First-principles data

We ran r²SCAN on Al16Co3Y4 (P4/mmm) and found that its energy above the ground-state hull is 16 meV per atom, its atomization energy per atom is 4.31 eV per atom, its density of states at the Fermi level is 0.21 per eV per atom, its bare Sommerfeld coefficient is 11.3 mJ/(mol K²) and its crystal density is 4.01 g/cm3. When Ga3ZnRh4Sr2 (P-4m2) is calculated with r²SCAN, the energy above the ground-state hull is 20 meV per atom, the atomization energy per atom is 4.20 eV per atom, the density of states at the Fermi level is 0.37 per eV per atom, the bare Sommerfeld coefficient is 8.7 mJ/(mol K²) and the crystal density is 7.57 g/cm3.